r2SCAN run on AuPdCaGe₂ (I4̄m2) finished: bulk modulus = 92 GPa
r2SCAN run on BiBa₂O₄ (I4/mmm) finished: bulk modulus = 98 GPa
r2SCAN run on AlTiN (I4̄m2), neutral Al monovacancy (V_Al), 30-atom cell finished: mean outward shift of the defect site's first shell of neighbours = 0.115 Å, largest shift of a host atom = 0.195 Å
r2SCAN run on magnesium orthosilicate (Mg₂SiO₄) (Cmc2₁) finished: density = 3.85 g/cm³, energy above competing phases = 208 meV/atom, cohesive energy = 5.65 eV/atom; vs experimental value: Mg2SiO4 (olivine, Pnma): density = 3.224 g/cm³
HSE06 run on PbSn₃S₃Se (Pmmm) (remark: doubtful: it includes the strain energy of another functional's geometry) finished: energy of mixing from Pb4S3Se and Sn4S3Se in the Pmmm structure = -1.047 meV/atom
HSE06+D3(BJ) run on C₄H₁₆Cl₄FeN₂ (P2₁/c), at 2 GPa finished: magnetic moment = 0.15 μB per atom
r2SCAN run on TaY₅N₆ (C2/m) finished: mean Bader basin volume (Y) = 12.9 Å³, mean Bader basin volume (Ta) = 11.4 Å³, mean Bader basin volume (N) = 14.6 Å³
PBEsol run on HfB2O5 (P21/c), (11-1) surface finished: surface ionization energy = 6.94 eV
PBEsol run on (010)-oriented Rh₂V surface (Pnma), 8.1 Å film finished: work function = 4.88 eV
r2SCAN+rVV10 run on SiGe(110) deposited on Si(110), fit 2 (remark: this method missed its lab check) finished: valence offset (film less substrate) = 0.36 eV, conduction offset (film less substrate) = 0.29 eV; vs experimental value: the interface of Si with Si0.5Ge0.5: valence band offset = 240 meV (Si0.5Ge0.5's edge is the higher, film, strained, on Si0.75Ge0.25 buffer, error 60 meV, in situ x-ray photoemission), conduction band offset = 165 meV (Si0.5Ge0.5's edge is the higher, film, strained superlattice, on Si0.75Ge0.25 buffer, thermally activated vertical transport)
r2SCAN, with faces that a learned potential relaxed and DFT didn't run on AlZr₃C₂ MAX phase, face: (0 0 1) finished: formation energy of a 5 nm particle, from slabs that a learned potential relaxed and DFT didn't = -0.556 eV per atom
PBEsol run on In₅N₄P (R3m), -2.25% uniaxial strain along [0001] finished: lowest optical phonon at the zone centre (negative if imaginary) = 34.92 cm⁻¹